crystal & space group & method & result \\
\hline
Zn3(AsO4)2 & P21/c & r2SCAN meta-GGA & vibrational contribution to the entropy at 50 K 25 J/(mol K); vibrational contribution to the entropy at 100 K 81 J/(mol K); vibrational contribution to the entropy at 200 K 188 J/(mol K); vibrational contribution to the entropy at 298 K 277 J/(mol K); vibrational contribution to the entropy at 600 K 467 J/(mol K); vibrational contribution to the entropy at 1000 K 623 J/(mol K) \\
niobium iridium sulfide NbIrS$_{4}$ & Pmn2$_{1}$, #31 & r2SCAN+rVV10 & vibrational contribution to the entropy at 50 K 10.8 J/(mol K); vibrational contribution to the entropy at 100 K 37.2 J/(mol K); vibrational contribution to the entropy at 200 K 97.8 J/(mol K); vibrational contribution to the entropy at 298 K 146.4 J/(mol K); vibrational contribution to the entropy at 600 K 243.6 J/(mol K); vibrational contribution to the entropy at 1000 K 318.0 J/(mol K) \\
iron aluminum boride Fe$_{3}$Al$_{2}$B$_{2}$ & Cmmm, #65 & r2SCAN+DMFT at 600 K with a fixed double counting & magnetic-ion share of the DMFT DOS at the gap edge where that share is smaller (0 if gapless or if a wide band sets the gap) 0.00 %; electronic heat capacity coefficient by DMFT 31.5 mJ/(mol K²) \\
ScRhIrAl intermetallic & F$\bar{4}$3m, #216 & r2SCAN meta-GGA & E$_{hull}$ 13 meV per atom; cohesive energy 6.18 eV atom⁻¹; D(E$_{F}$) 0.09 per eV per atom; unrenormalized Sommerfeld coefficient γ$_{0}$ 0.84 mJ/(mol K²); volumetric mass density 10.26 g/cm^3; ΔE$_{f}$ with SOC -1.118 eV atom⁻¹ \\
CeCu₂Al₃ & No. 191 & r2SCAN meta-GGA & E$_{hull}$ 0.0 meV per atom; cohesive energy 4.22 eV atom⁻¹; D(E$_{F}$) 0.40 per eV per atom; unrenormalized Sommerfeld coefficient γ$_{0}$ 5.70 mJ/(mol K²); volumetric mass density 5.61 g/cm^3 \\
silver magnesium chromium fluoride AgMgCrF$_{6}$ & P$\bar{3}$1c, #163 & r2SCAN+U & constant-volume heat capacity (Cv, 50 K) 41.4 J/(mol K); constant-volume heat capacity (Cv, 100 K) 88.2 J/(mol K); constant-volume heat capacity (Cv, 200 K) 154.8 J/(mol K); constant-volume heat capacity (Cv, 298 K) 185.4 J/(mol K); constant-volume heat capacity (Cv, 600 K) 213.3 J/(mol K); constant-volume heat capacity (Cv, 1000 K) 220.5 J/(mol K) \\
CoPa2ZrS5 & Cmc21 & r2SCAN meta-GGA & E$_{hull}$ 59 meV per atom; cohesive energy 5.86 eV atom⁻¹; D(E$_{F}$) 0.39 per eV per atom; unrenormalized Sommerfeld coefficient γ$_{0}$ 8.28 mJ/(mol K²); volumetric mass density 7.64 g/cm^3; ΔE$_{f}$ with SOC -1.641 eV atom⁻¹ \\
CaLaRh & P3m1 & r2SCAN+rVV10 & E$_{hull}$ 108 meV per atom; cohesive energy 4.50 eV atom⁻¹; D(E$_{F}$) 0.31 per eV per atom; unrenormalized Sommerfeld coefficient γ$_{0}$ 2.19 mJ/(mol K²); volumetric mass density 4.91 g/cm^3 \\
Y4CoPd & C2/c & r2SCAN meta-GGA & E$_{hull}$ 57 meV per atom; cohesive energy 4.52 eV atom⁻¹; D(E$_{F}$) 0.67 per eV per atom; unrenormalized Sommerfeld coefficient γ$_{0}$ 9.42 mJ/(mol K²); volumetric mass density 5.64 g/cm^3 \\
AcMgZn$_{2}$In intermetallic & I$\bar{4}$m2, #119 & r2SCAN meta-GGA & E$_{hull}$ 0.0 meV per atom; cohesive energy 2.53 eV atom⁻¹; D(E$_{F}$) 0.48 per eV per atom; unrenormalized Sommerfeld coefficient γ$_{0}$ 5.65 mJ/(mol K²); volumetric mass density 6.95 g/cm^3; ΔE$_{f}$ with SOC -0.417 eV atom⁻¹ \\
LaZn intermetallic & Pnma, #62 & r2SCAN meta-GGA & E$_{hull}$ 31 meV per atom; cohesive energy 3.00 eV atom⁻¹; D(E$_{F}$) 0.59 per eV per atom; unrenormalized Sommerfeld coefficient γ$_{0}$ 2.80 mJ/(mol K²); volumetric mass density 6.44 g/cm^3 \\
W$_{5}$Pt$_{3}$ intermetallic & Cmmm, #65 & r2SCAN meta-GGA & E$_{hull}$ 99 meV per atom; cohesive energy 7.21 eV atom⁻¹; D(E$_{F}$) 0.57 per eV per atom; unrenormalized Sommerfeld coefficient γ$_{0}$ 10.80 mJ/(mol K²); volumetric mass density 20.24 g/cm^3; ΔE$_{f}$ with SOC -0.083 eV atom⁻¹ \\